Computed values

At the r2SCAN level, a (10-10)-oriented surface of Sc6FeAs2 in P-62m (terminated by Sc over As) shows an outer atoms move out from slab middle (Sc) of -0.20 Å. At the r2SCAN level, the (001) surface of SrIr in Cmcm (ending in SrIr over SrIr) shows an outer atoms move out from slab middle (Sr) of 0.12 Å and an outer atoms move out from slab middle (Ir) of -0.08 Å. At the r2SCAN level, a (130)-oriented surface of SrSnGeO5 in C2/c (terminated by 2 O over O) shows an outer atoms move out from slab middle (O) of -0.24 Å. According to r2SCAN, a (001)-oriented surface of CoNiSi4 in P4/mmm (terminated by half a layer of Ni over 2 Si) has an outer atoms move out from slab middle (Ni) of -0.24 Å. At the r2SCAN level, a (010)-oriented surface of scandium vanadate in Cmcm (terminated by half a layer of Sc over 2 O) shows an outer atoms move out from slab middle (Sc) of -1.48 Å. According to r2SCAN, a (110)-oriented surface of half-Heusler MgAuSn (terminated by MgAuSn over MgAuSn) has an outer atoms move out from slab middle (Mg) of -0.16 Å, an outer atoms move out from slab middle (Au) of -0.12 Å and an outer atoms move out from slab middle (Sn) of 0.16 Å. According to r2SCAN, the (101) surface of MgPd4Cu3 in P4/mmm (ending in half a plane of MgCu over 2 Pd) has an outer atoms move out from slab middle (Cu) of -0.36 Å and an outer atoms move out from slab middle (Mg) of -0.14 Å. At the r2SCAN level, the (001) surface of MoNi3 in Pmmn (ending in 2 Ni over MoNi) shows an outer atoms move out from slab middle (Ni) of -0.12 Å. According to r2SCAN, a (001)-oriented surface of YCu2 in Imma (terminated by Y over 2 Cu) has an outer atoms move out from slab middle (Y) of -0.26 Å. According to r2SCAN, a (130)-oriented surface of AgSnO(PO4) in C2/c (terminated by 2 O over 2 O and O) has an outer atoms move out from slab middle (O) of -0.18 Å. According to r2SCAN, a (121)-oriented surface of Sr3MgGe2 in Ibam (terminated by Sr over Sr) has an outer atoms move out from slab middle (Sr) of -0.43 Å. According to r2SCAN, a (001)-oriented surface of LuTiSi in P4/nmm (terminated by Lu over Si) has an outer atoms move out from slab middle (Lu) of -0.10 Å. According to r2SCAN, a (001)-oriented surface of ScAsS in Pnma (terminated by Sc over S) has an outer atoms move out from slab middle (Sc) of -1.22 Å. At the r²SCAN+rVV10 level, the (11-20) surface of rhombohedral CsGeCl3 in R3m (ending in Cl over CsGeCl) shows an outer atoms move out from slab middle (Cl) of -0.28 Å. According to r2SCAN, a (10-10)-oriented surface of Zr2InC MAX phase (terminated by In (out of Zr2In) over 2 Zr (out of Zr2In) and 2 C) has an outer atoms move out from slab middle (In) of -0.19 Å. According to r²SCAN+rVV10, the (100) surface of CuGaGeTe4 in I-4 (ending in 2 Te over CuGaGe) has an outer atoms move out from slab middle (Te) of -0.10 Å. According to r2SCAN, the (001) surface of ScRh4In3 in I4/mmm (ending in half a plane of In over 2 Rh) has an outer atoms move out from slab middle (In) of -0.15 Å. According to r²SCAN+U, a (10-14)-oriented surface of kutnahorite (CaMn(CO3)2) (terminated by O over O and CaMnC2O2) has an outer atoms move out from slab middle (O) of -0.12 Å. At the r2SCAN level, a (100)-oriented surface of CaBe2Ge2-type UCo2P2 (terminated by UCo2P2 over UCo2P2) shows an outer atoms move out from slab middle (U) of -0.07 Å.